DFT results

r²SCAN+rVV10 run on melt-quenched amorphous S-Se-Ge (9 at.% Se and 8 at.% Ge, balance S) (remark: a learned potential made the glass) finished: constant-volume specific heat (harmonic approximation, 100 K) = 0.335 kJ/(kg K), constant-volume specific heat (harmonic approximation, 150 K) = 0.429 kJ/(kg K), constant-volume specific heat (harmonic approximation, 200 K) = 0.491 kJ/(kg K), constant-volume specific heat (harmonic approximation, 250 K) = 0.530 kJ/(kg K), constant-volume specific heat (harmonic approximation, 300 K) = 0.556 kJ/(kg K), constant-volume specific heat (harmonic approximation, 400 K) = 0.586 kJ/(kg K)